[r2SCAN+rVV10] trigonal RbNaReBr6 (rubidium sodium rhenium bromide) (P-31c): mean Bader charge (Rb) = 0.86 e, mean Bader charge (Na) = 0.87 e, mean Bader charge (Re) = 1.52 e, mean Bader charge (Br) = -0.54 e
[r²SCAN] Rb3AsO3 (P213): mean Bader charge (Rb) = 0.83 e, mean Bader charge (As) = 1.55 e, mean Bader charge (O) = -1.35 e
[r²SCAN] rhombohedral Li3CrPu3S8 (lithium chromium plutonium sulfide) (R-3m): mean Bader charge (Li) = 0.91 e, mean Bader charge (Cr) = 1.42 e, mean Bader charge (Pu) = 1.87 e, mean Bader charge (S) = -1.22 e
[r²SCAN] rhombohedral Au2GaGe (gold gallium germanide) (R3m): mean Bader charge (Au) = -0.58 e, mean Bader charge (Ga) = 0.70 e, mean Bader charge (Ge) = 0.46 e
[r²SCAN] Nb6VNi (I4/mmm): mean Bader charge (Nb) = 0.14 e, mean Bader charge (V) = 0.18 e, mean Bader charge (Ni) = -1.03 e
[r2SCAN+rVV10] triclinic C18H12BrN5O (P-1): mean Bader charge (C) = 0.19 e, mean Bader charge (H) = 0.08 e, mean Bader charge (O) = -1.19 e, mean Bader charge (N) = -0.62 e, mean Bader charge (Br) = -0.08 e
[r2SCAN+rVV10] orthorhombic SrY2Se3 (strontium yttrium selenide) (Immm): mean Bader charge (Sr) = 1.38 e, mean Bader charge (Y) = 1.73 e, mean Bader charge (Se) = -1.61 e
[r²SCAN] tetragonal La2Ni4IrGe3 (lanthanum nickel iridium germanide) (P-4m2): mean Bader charge (La) = 1.56 e, mean Bader charge (Ni) = -0.31 e, mean Bader charge (Ir) = -0.89 e, mean Bader charge (Ge) = -0.34 e
[r2SCAN+rVV10] hexagonal Ge2Sb2Te5 (P-3m1): mean Bader charge (Ge) = 0.35 e, mean Bader charge (Sb) = 0.55 e, mean Bader charge (Te) = -0.36 e
[r²SCAN] NiRu2Ga3 (P4/mmm): mean Bader charge (Ni) = -0.27 e, mean Bader charge (Ru) = -0.62 e, mean Bader charge (Ga) = 0.50 e
[r2SCAN+rVV10] tetragonal Al2SnSe4 (aluminum tin selenide) (I4/m): mean Bader charge (Al) = 2.23 e, mean Bader charge (Sn) = 1.07 e, mean Bader charge (Se) = -1.38 e
[r2SCAN+rVV10] monoclinic Yb2GeSe4 (P21/m): mean Bader charge (Yb) = 1.56 e, mean Bader charge (Ge) = 0.91 e, mean Bader charge (Se) = -1.01 e
[r2SCAN+rVV10] triclinic C20H11ClN2O2 (P-1): mean Bader charge (C) = 0.22 e, mean Bader charge (H) = 0.08 e, mean Bader charge (O) = -1.20 e, mean Bader charge (N) = -1.29 e, mean Bader charge (Cl) = -0.25 e
[r²SCAN] orthorhombic Pd4PtAg intermetallic (Fddd): mean Bader charge (Pd) = 0.01 e, mean Bader charge (Pt) = -0.24 e, mean Bader charge (Ag) = 0.19 e
[r²SCAN] trigonal Sr3Ni2Cu2P4 (strontium nickel copper phosphide) (P-3m1): mean Bader charge (Sr) = 1.39 e, mean Bader charge (Ni) = 0.12 e, mean Bader charge (Cu) = -0.09 e, mean Bader charge (P) = -1.06 e
[r²SCAN] tetragonal HfRhIr2 intermetallic (P4/mmm): mean Bader charge (Hf) = 1.87 e, mean Bader charge (Rh) = -0.40 e, mean Bader charge (Ir) = -0.73 e